Computed values

At the r2SCAN level, Lu4CoB13 in #128 shows a magnitude of the Co quadrupole coupling constant of 86.5 MHz and a highest pure quadrupole resonance frequency of cobalt of 18.5 MHz.
At the r2SCAN level, RbTe3O6F in #148 shows a Rb 4p orbital occupancy per atom of 6.0, a normalized first moment of the occupied Rb 4p projected density of states about the VBM of -8.84 eV, a Te 5s orbital occupancy per atom of 1.4, a normalized first moment of the occupied Te 5s projected density of states about the VBM of -8.32 eV, a Te 5p orbital occupancy per atom of 1.9 and a normalized first moment of the occupied Te 5p projected density of states about the VBM of -4.39 eV.
According to optPBE-vdW, ordered WS1.75Se0.25 in #8 has a formation enthalpy of -0.89 eV atom⁻¹.
According to r2SCAN, MgRhOsO6 in #102 has a ΔE to next VB (same spin) of 0.00 eV.
At the r2SCAN level, Cr2MnFeN in P4/mmm shows a magnitude of the Mn quadrupole coupling constant of 8.36 MHz, a highest pure quadrupole resonance frequency of manganese of 2.51 MHz, a Vzz at the Fe nucleus of -0.96 ×10²¹ V/m², an asymmetry parameter of the electric field gradient at Fe of 0.00, a Vzz at the N nucleus of 1.68 ×10²¹ V/m² and an asymmetry parameter of the electric field gradient at N of 0.00.
According to r2SCAN, LiCaSb in #62 (at 300 K) has a frequency at which the normalised accumulated lattice thermal conductivity for 100 nm crystallites reaches 50% of 64 cm⁻¹ and a frequency at which the normalised accumulated lattice thermal conductivity for 100 nm crystallites reaches 90% of 111 cm⁻¹.
At the r²SCAN+U level, CoSb3(PO4)6 in #1 shows a ΔE_hull of 0.0 meV/atom, a density of 3.74 g/cm³ and a formation enthalpy with spin-orbit coupling of -2.096 eV atom⁻¹.
At the r2SCAN level, Ga2B2N2SbAs in #8 shows an average distance from Sb to its 3 nearest neighbors of 2.208 Å and an average distance from As to its 3 nearest neighbors of 2.079 Å.
According to r2SCAN, Y7ZnZr8N16 in P-1 has a magnetic moment of 0.00 μ_B/atom.
According to r²SCAN with HSE06 band edges, Ti2AlN on CdZnTe2(001) (remark: this method failed a lab check: a barrier's change between two contacts on one III–V crystal; this method failed a lab check: a barrier's change between two nitrides or other such compounds on Si or Ge) has an n-type barrier height of 0.67 eV and a p-type barrier height of 0.81 eV.
According to r2SCAN, MgSc3Hf2N6 in #12 has an unscreened Drude plasma frequency ħω_p of 4.17 eV, a smallest eigenvalue of the unscreened plasma frequency tensor of 3.55 eV, a lowest plasmon frequency of 1.61 eV, an interband absorption edge of 2.61 eV, a width of the transparency window above the plasmon of 1.00 eV and a solar-weighted absorptance of an optically thick sample of 59 %.
At the r²SCAN+rVV10 level, Na2BaSrBr6 in R3 shows an effective mass of holes in the a–b plane of 9.7 m₀ and a hole effective mass along the c axis of 2.6 m₀.